Simulation summary

Task: estimate the r2SCAN result for CaY5In6 [Immm].
Answer: colour CIELAB (L*) 82, colour CIELAB (a*) -1, colour CIELAB (b*) -3 and colour CIELAB (C*) 3

Task: estimate the r2SCAN result for Na4MgIn3 [P-4m2].
Answer: field gradient Vzz (Mg) -0.36 ×10²¹ V/m², field gradient's asymmetry (Mg) 0.00, quadrupole coupling size (Mg) 1.75 MHz and highest NQR line (Mg) 0.524 MHz

Task: estimate the r2SCAN+rVV10 result for AgTaS3 [P21/m].
Answer: energy above hull 54 meV/atom, cohesive energy 4.91 eV/atom, density 6.61 g/cm³ and formation energy with spin-orbit coupling -0.757 eV/atom
When AgTaS3 (phase not stated) is measured, the density is 6.82 g/cm³ (orthorhombic, layered).

Task: estimate the r2SCAN result for Sc4NiAl12 [Im-3m].
Answer: electrons per atom (filled shells, Sc 3d) 2.1, band centre from the Fermi level (filled shells, Sc 3d) -2.16 eV, electrons per atom (filled shells, Ni 3d) 9.0, band centre from the Fermi level (filled shells, Ni 3d) -3.00 eV, electrons per atom (filled shells, Al 3p) 2.2 and band centre from the Fermi level (filled shells, Al 3p) -3.73 eV

Task: estimate the r2SCAN result for Mg2RhGeSi [C2/m].
Answer: states at the Fermi level 0.26 per eV per atom

Q: What does HSE06 + spin-orbit coupling give for hole carriers in Ba2Mg3H10 [C2/m]?
A: The Seebeck coefficient at 600 K (doping 1e+18 per cm³) is 725 μV/K, the Seebeck coefficient at 600 K (doping 1e+19 per cm³) is 527 μV/K, the Seebeck coefficient at 600 K (doping 1e+20 per cm³) is 329 μV/K and the Seebeck coefficient at 600 K (doping 1e+21 per cm³) is 135 μV/K.

Q: What does r2SCAN give for LaAu2GaAl [P4/nmm]?
A: The unscreened plasma energy of free electrons is 4.88 eV, the least unscreened plasma energy over polarisations is 3.24 eV, the lowest plasmon is 11.86 eV, the plasmonic quality −ε1/ε2 at 633 nm is 0.39, the sunlight absorbed by an opaque piece is 37 % and the daylight through a 10 nm film is 30 %.

Q: What does r2SCAN give for Cu2Ag7 [I4/mmm]?
A: The resistivity times mean free path along worst axis is 9.84 ×10⁻¹⁶ Ω m².

Q: What does r2SCAN+U give for TlSr2PuBr8 [P2/m]?
A: The volume is 38.7 Å³ per atom.

Task: estimate the r2SCAN result for Ca2PdZn3 [R-3m].
Answer: quadrupole coupling size (Zn) 6.02 MHz and highest NQR line (Zn) 1.80 MHz

Q: What does PBEsol give for Ca2La4Pb2ON [I4/mmm]?
A: The formation energy is -1.25 eV per atom.

Q: What does HSE06+BSE give for Mg2HfTiO6 [R3] (+1.5% uniaxial strain along [0001])?
A: The binding energy of the lowest direct exciton is 1.197 eV, the energy of the lowest bright exciton is 4.404 eV and the refractive index at 589 nm with excitons is 2.181.